{"compound": "Ba5SrO6", "space_group": "#12", "method": "GGA-PBEsol", "hole eff. mass (directional harmonic avg.) [mₑ]": 0.985}
{"compound": "ordered Pd4Te0.5Se0.5", "space_group": "#5", "system": "biaxially strained by +1% in the (001) plane", "method": "r²SCAN", "maximum distance from Se to its first-shell neighbors [angstrom]": 2.626, "εzz (z normal to the (001) plane) [%]": -1.649}
{"compound": "MgCu2Zn10", "space_group": "#69", "method": "r²SCAN", "ε2 at 3 eV excluding the intraband (Drude) term": 11, "ε2 at 5 eV excluding the intraband (Drude) term": 3.1}
{"compound": "Nb2V4Si3C3", "space_group": "#15", "method": "r²SCAN", "resistivity × MFP, worst axis [×10⁻¹⁶ Ω m²]": 26.2}
{"compound": "CaLaGa3S7", "space_group": "P21", "system": "Y on Ca's site", "method": "r2SCAN with HSE06 band edges", "E_ZPL (hole capture, initial charge -1) [eV]": 2.39, "reorganisation energy λ for hole capture by a centre of charge -1 [eV]": 1.06, "mean phonon energy Eph for capture of a hole by the -1 charge state [meV]": 22, "lower limit on the Huang–Rhys factor for hole capture by a center of charge -1": 47.5, "classical barrier for nonradiative hole capture in charge state -1 [eV]": 0.42, "luminescence band maximum for radiative capture of a hole by the defect with charge -1 [eV]": 1.34}
{"compound": "NaGdTiO4", "space_group": "#129", "method": "r²SCAN", "energy above the convex hull [meV per atom]": 21, "E_coh [eV/atom]": 6.24, "crystallographic density Dx [g/cc]": 5.53}
{"compound": "PtZnGe", "space_group": "#216", "method": "r²SCAN", "ε2 at 0.5 eV excluding the intraband (Drude) term": 17, "ε2 at 0.75 eV excluding the intraband (Drude) term": 44, "ε2 at 1 eV excluding the intraband (Drude) term": 27, "ε2 at 1.25 eV excluding the intraband (Drude) term": 17, "ε2 at 1.5 eV excluding the intraband (Drude) term": 9.0, "ε2 at 2 eV excluding the intraband (Drude) term": 4.5}
{"compound": "α-cobalt(II) iodide", "space_group": "#164", "method": "r2SCAN+U+rVV10", "largest phonon frequency in the Brillouin zone [cm⁻¹]": 179, "ωLO,max at Γ [cm⁻¹]": 173, "average phonon frequency ⟨ω⟩ [cm⁻¹]": 102, "Debye temperature θD from the average phonon frequency [K]": 196, "widest phononic band gap [cm⁻¹]": 0, "vibrational energy at 0 K [meV per atom]": 19.0}